DFT results

## inverse weberite MnGaF5·2H2O
r2SCAN+U results
elastic shear modulus: 30.3 GPa
modulus of elasticity in tension: 78.1 GPa
Poisson ratio (ν): 0.29
crystal density: 3.18 g/cm3
bulk modulus (K): 58.3 GPa
universal elastic anisotropy (AU): 0.51

## LaScP2 [P4/mmm]
DFT-PBEsol results
lowest optical phonon frequency at Γ (imaginary shown as negative): 53.62 cm-1

## InSnBr2F [P21/m]
DFT-HSE06 results
theoretical electronic band gap: 2.74 eV

## VZrGe [I4/mmm]
DFT-r2SCAN results
crystal density: 6.93 g/cm3
energy relative to the most stable decomposition products: -88 meV per atom
N(EF): 0.39 per eV per atom

## Fe4La3CaO12 [Pm]
r2SCAN+U results
average net Bader charge per Ca atom: 1.62 e
average net Bader charge per La atom: 2.16 e
average net Bader charge per Fe atom: 1.91 e
average net Bader charge per O atom: -1.31 e

## TaAu3Se4 [P-43m]
r2SCAN+rVV10 results
elastic shear modulus: 16.4 GPa
modulus of elasticity in tension: 42.5 GPa
Poisson ratio (ν): 0.30
crystal density: 8.31 g/cm3
bulk modulus (K): 34.9 GPa
universal elastic anisotropy (AU): 0.48

## calcium metavanadate (CaV2O6) [C2/m], hole transport
r2SCAN with spin–orbit coupling results
remark: The holes are so heavy that they may hop rather than move in bands, which the calculation assumes
S at carrier concentration 1e+18 cm⁻³ and T = 300 K: 773 uV/K
S at carrier concentration 1e+19 cm⁻³ and T = 300 K: 575 uV/K
S at carrier concentration 1e+20 cm⁻³ and T = 300 K: 380 uV/K
S at carrier concentration 1e+21 cm⁻³ and T = 300 K: 203 uV/K

## Ca3Zn2Ge4 [C2/m], (010) surface, 4.2 Å film
HISS results
theoretical electronic band gap: 0.00 eV

## HgKSb [P6_3/mmc]
r2SCAN+rVV10 results
mean Bader atomic volume of potassium: 22.4 Å^3
mean Bader atomic volume of mercury: 34.4 Å^3
mean Bader atomic volume of antimony: 43.3 Å^3

## Al4Ga3MnO12 [P-1]
r2SCAN+U results
maximum magnetic moment on an individual atom: 3.34 μ_B
saturation magnetic polarisation Js: 0.00 T
energy of the lowest non-ferromagnetic order relative to the ferromagnetic state: -1 meV per magnetic atom

## Mn4MgO8 [Pm]
r2SCAN+U results
electron band mass: 3.90 m₀

## hexagonal gadolinia
DFT-r2SCAN results
average net Bader charge per Gd atom: 2.11 e
average net Bader charge per O atom: -1.41 e